## lithium ozonide [Imm2]
DFT-r2SCAN results
elastic constant (C11): 59.5 GPa
elastic constant (C12): 15.4 GPa
elastic constant (C13): 19.6 GPa
elastic constant (C22): 179 GPa
elastic constant (C23): 30.6 GPa
elastic constant (C33): 71.6 GPa

## Ba3NiAu [C2/m]
r²SCAN+rVV10 results
elastic constant (C44): 7.2 GPa
elastic constant (C55): 10.3 GPa
elastic constant (C66): 5.9 GPa
elastic constant (C15): 4.1 GPa
elastic constant (C25): 1.8 GPa
elastic constant (C35): 7.0 GPa

## sodium lithium silicide NaLi₃Si₆ [Pnma]
DFT-r2SCAN results
elastic constant (C11): 95.7 GPa
elastic constant (C12): 25.6 GPa
elastic constant (C13): 19.7 GPa
elastic constant (C22): 143 GPa
elastic constant (C23): 25.7 GPa
elastic constant (C33): 110 GPa

## silver mercury indium selenide AgHg₂InSe₄ [Cm]
r²SCAN+rVV10 results
elastic constant (C44): 10.7 GPa
elastic constant (C55): 13.4 GPa
elastic constant (C66): 10.8 GPa
elastic constant (C15): 8.7 GPa
elastic constant (C25): 0.7 GPa
elastic constant (C35): 1.2 GPa

## BaMg₇Al₅ intermetallic [Imm2]
DFT-r2SCAN results
elastic constant (C11): 94.6 GPa
elastic constant (C12): 28.2 GPa
elastic constant (C13): 25.9 GPa
elastic constant (C22): 97.4 GPa
elastic constant (C23): 17.3 GPa
elastic constant (C33): 103 GPa

## thulium iron oxide TmFe₂O₄ [C2/m]
r²SCAN+U results
elastic constant (C46): -5.5 GPa

## Y₄Rh₂IrCu intermetallic [P4/mmm]
DFT-r2SCAN results
elastic constant (C11): 159 GPa
elastic constant (C12): 79.8 GPa
elastic constant (C13): 88.7 GPa
elastic constant (C33): 148 GPa
elastic constant (C44): 39.9 GPa
elastic constant (C66): 24.6 GPa

## Sb₄O₅Br₂ [P2₁/c]
DFT-r2SCAN results
elastic constant (C11): 37.1 GPa
elastic constant (C12): 19.5 GPa
elastic constant (C13): 23.2 GPa
elastic constant (C22): 67.0 GPa
elastic constant (C23): 22.9 GPa
elastic constant (C33): 77.8 GPa

## tantalum niobium copper silicide TaNb₄Cu₄Si₄ [I4/m]
DFT-r2SCAN results
elastic constant (C11): 317 GPa
elastic constant (C12): 143 GPa
elastic constant (C13): 136 GPa
elastic constant (C33): 310 GPa
elastic constant (C44): 136 GPa
elastic constant (C66): 118 GPa

## La₅Ge₂P₂ [Cmce]
r²SCAN+rVV10 results
elastic constant (C44): 27.9 GPa
elastic constant (C55): 36.4 GPa
elastic constant (C66): 12.3 GPa

## Sr₃Zn₂Ga₄ intermetallic [C2/m]
DFT-r2SCAN results
elastic constant (C46): -4.0 GPa

## TiCoIrPt [Pmmm]
DFT-r2SCAN results
elastic constant (C11): 381 GPa
elastic constant (C12): 184 GPa
elastic constant (C13): 181 GPa
elastic constant (C22): 335 GPa
elastic constant (C23): 181 GPa
elastic constant (C33): 371 GPa

## Cu2SiTe3 [Cc]
r²SCAN+rVV10 and r²SCAN results
elastic constant (C11): 110 GPa
elastic constant (C12): 41.5 GPa
elastic constant (C13): 35.5 GPa
elastic constant (C22): 110 GPa
elastic constant (C23): 36.4 GPa
elastic constant (C33): 109 GPa

## niobium vanadium iridium germanide NbVIr₂Ge₂ [Pm]
DFT-r2SCAN results
elastic constant (C46): -0.4 GPa

## Pd4Al3Ge [R3]
DFT-r2SCAN results
elastic constant (C15): 0.8 GPa

## Ag2GeTe3 [Cmc21]
r²SCAN+rVV10 and r²SCAN results
elastic constant (C11): 65.4 GPa
elastic constant (C12): 38.5 GPa
elastic constant (C13): 33.2 GPa
elastic constant (C22): 65.8 GPa
elastic constant (C23): 32.8 GPa
elastic constant (C33): 77.0 GPa